We ran r²SCAN on Ba1 N4 Th1 W1 (P2$_1$/m) and found that its E$_{form}$ is -1.27 eV per atom.